Calculated properties

La3CoWO6S3 (space group P6_3/m, hexagonal), antisite sulfur on the oxygen sublattice, in the growth that favours it most; r2SCAN with HSE06 band edges; midgap formation energy 1.69 eV